Q: What does DFT (LDA) give for hexagonal Zn3CuAgLa (space group P-6m2, No. 187) (remark: doubtful: it includes the strain energy of another functional's geometry)?
A: The formation energy is -0.3 eV/atom.

Task: estimate the DFT (LDA) result for Co2AlPb2 (space group P-3m1) (remark: without LO-TO splitting).
Answer: highest optical phonon frequency at Γ 372 cm⁻¹

Q: What does r2SCAN shifted to the HSE06 gap give for SrCm2O4 (space group Cmcm)?
A: The static refractive index n(0) is 2.06, the high-frequency dielectric constant is 4.24, the refractive index n (λ = 589 nm) is 2.11, the long-wavelength birefringence is 0.095, the birefringence at a wavelength of 589 nm is 0.116 and the V_d is 26.

Q: What does DFT-r2SCAN give for tetragonal ordered In0.4Ga0.4Al0.2 (space group P4/mbm, No. 127)?
A: The EFG tensor eigenvalue V_zz for In is 4.36 ×10²¹ V/m², the In-site field-gradient asymmetry parameter is 1, the In quadrupolar coupling constant C_Q (absolute value) is 81.3 MHz, the highest zero-field quadrupole resonance frequency of the In nuclei is 12.4 MHz, the EFG tensor eigenvalue V_zz for Ga is 3.61 ×10²¹ V/m² and the Ga-site field-gradient asymmetry parameter is 0.46.

Q: What does r2SCAN+rVV10 give for tetragonal TiAl(101)/α-Zn2SiO4(21-31)?
A: The shortest nearest-neighbor distance across the interface is 1.94 Å and the interface dipole Δ is 0.135 eV.

Task: estimate the r2SCAN+DMFT at 600 K with a fixed double counting, paramagnetic, with an assumed rate for phonons result for ZrTi2Fe9 (space group R-3m).
Answer: DMFT resistivity at 600 K 90 μΩ cm

Task: estimate the r2SCAN+rVV10 result for orthorhombic Hg2Y4CaTe2 (space group Cmce, No. 64).
Answer: magnetization M 0.0 Bohr magnetons per atom

Q: What does DFT-PBEsol give for rhombohedral Ir2La3 (space group R-3, No. 148)?
A: The average formation energy E_f for a vacancy set is 0.62 eV.